Simulation summary

AgRuO(PO4) (C2/c) by HSE06+D3 → total magnetic moment per atom 0.00 μB per atom
B2 CoFe by DFT-r2SCAN → total magnetic moment per atom 2.41 μB per atom; vs measured: saturation moment per atom 2.35 μB (CsCl type (B2), atomically ordered)
gamma′-Ni3Al (Pm-3m) by PBEsol+SOC → total magnetic moment per atom 0.17 μB per atom; vs measured: saturation moment per atom 0.0575 μB (L12)
triclinic Ba7BiO16 (#1) by PBE0 → total magnetic moment per atom 0.00 μB per atom
orthorhombic PtMn5 (#65) by PBEsol+SOC (remark: doubtful: the run may have ended in a false, metastable or unconverged electronic or spin state) → total magnetic moment per atom 0.36 μB per atom
rhombohedral BiLuPo3 (#160) by HSE06+D3 → total magnetic moment per atom 0.00 μB per atom
orthorhombic KV2O7Se (#62) by r²SCAN+U → total magnetic moment per atom 0.00 μB per atom
tetragonal Ce2PoO2 (#139) by DFT-r2SCAN → total magnetic moment per atom 0.40 μB per atom